DFT (r2SCAN) run on CaPdZn11 (space group C2/m) finished: N_3d(EF) of Ca in states/(eV·Ca atom) = 0.83, N_4d(EF) of Pd in states/(eV·Pd atom) = 0.18, N_3d(EF) of Zn in states/(eV·Zn atom) = 0.008
DFT (r2SCAN) run on Ga2Ni3Y (space group P6/mmm) finished: real permittivity ε′ at 633 nm = -9.4, imaginary part of the dielectric constant at a wavelength of 633 nm = 21